Task: estimate the GGA-PBE result for NiPtSi2 (#31).
Answer: cell volume V 111.3 Å³ and number of formula units Z 2

Task: estimate the SevenNet-l3i5+D3(BJ) (machine-learned potential) result for Hf2SnSiO8 (I-4m2).
Answer: cell volume V (24 atoms) 288.5 Å³

Task: estimate the PET-OMat-S (machine-learned potential) result for AlBAs2 (Pmn21).
Answer: cell volume V (Z = 2) 147.2 Å³

Q: What does GGA-PBEsol give for ordered Ta0.625Nb0.375N (#38)?
A: The cell volume V is 334.0 Å³, the number of atoms in the cell is 32 and the volume per atom is 10.44 Å³.

Task: estimate the GGA-PBEsol result for AgLaMgSiGe (#20).
Answer: cell volume V 406.3 Å³ and number of atoms in the cell 20

Task: estimate the r²SCAN result for Ni2Co3Y (#191).
Answer: cell volume V 81.78 Å³, number of atoms in the cell 6 and volume per atom 13.63 Å³

Q: What does GGA-PBEsol give for ordered CdTe0.75Se0.25 (#215)?
A: The cell volume V (8 atoms) is 261.3 Å³.

Q: What does GGA-PBEsol give for wurtzite boron phosphide (#186)?
A: The cell volume V (Z = 2) is 46.20 Å³.

Q: What does r²SCAN give for PbGe3 (#63)?
A: The cell volume V (16 atoms) is 434.6 Å³ and the volume per atom is 27.16 Å³.

Task: estimate the GGA-PBEsol result for barium zinc oxysulfide (#186).
Answer: cell volume V (8 atoms) 166.7 Å³ and volume per atom 20.84 Å³

Task: estimate the r²SCAN result for LiK2Sb (#63).
Answer: cell volume V 567.1 Å³, number of formula units Z 4 and volume per atom 35.45 Å³

Q: What does r²SCAN give for Sn2Gd (#63)?
A: The cell volume V (Z = 4) is 321.6 Å³.

Task: estimate the PET-OMat-S (machine-learned potential) result for GeSiN2O (#4).
Answer: cell volume V (10 atoms) 131.6 Å³

Q: What does GGA-PBEsol give for Co2CrV5Mo4 (#12)?
A: The cell volume V is 313.8 Å³, the number of formula units Z is 2 and the volume per atom is 13.08 Å³.

Task: estimate the r²SCAN result for BiCa3BrCl2 (#123).
Answer: cell volume V 221.6 Å³ and number of atoms in the cell 7

Q: What does GGA-PBE give for SnLi7 (#166)?
A: The cell volume V (hexagonal axes, Z = 3) is 446.9 Å³.

Task: estimate the r²SCAN result for Bi2TmO4Br (#123).
Answer: cell volume V (Z = 1) 136.7 Å³

Q: What does r²SCAN give for MgLaPt (P4/nmm)?
A: The cell volume V (6 atoms) is 141.8 Å³ and the volume per atom is 23.64 Å³.

Task: estimate the GGA-PBEsol result for NbHfPb2O6 (#107).
Answer: cell volume V (20 atoms) 273.6 Å³

Task: estimate the PBE+D3(BJ) result for BiSbSeTe2 (R3m).
Answer: cell volume V (hexagonal axes, 15 atoms) 457.8 Å³

Q: What does r²SCAN give for phenakite-type FLiBe?
A: The cell volume V (hexagonal axes, 126 atoms) is 1354 Å³.

Q: What does MACE-MPA-0 (machine-learned potential) give for Al8Rh2Fe (#71) (remark: not the ground state)?
A: The cell volume V is 319.6 Å³ and the number of atoms in the cell is 22.

Q: What does PET-OMat-S (machine-learned potential) give for CrWNb2N2 (#99)?
A: The cell volume V is 72.28 Å³ and the number of formula units Z is 1.

Task: estimate the LDA result for Ni3CoSi8 (#166).
Answer: cell volume V (hexagonal axes) 454.2 Å³, number of formula units Z 3 and volume per atom 12.62 Å³